r2SCAN run on ZnNiAs in F-43m, no. 216 finished: ρ_calc = 7.47 g/cc, decomposition energy ΔEd (compound minus competing phases) = 2 meV atom⁻¹, atomisation energy per atom = 3.25 eV atom⁻¹, DOS at the Fermi level = 0.45 per eV per atom
r2SCAN run on rucklidgeite (Bi2PbTe4) in R-3m, no. 166 finished: clamped-ion dielectric permittivity ε(∞) = 24.90
r2SCAN run on HgCdS2 in Pmn2_1, no. 31 finished: volume per atom = 26 Å3/atom
WC run on TiPd3 in Pm-3m, no. 221, lattice fixed to that of Pd3Sn finished: ⟨vF⟩ = 2.277 10⁵ m/s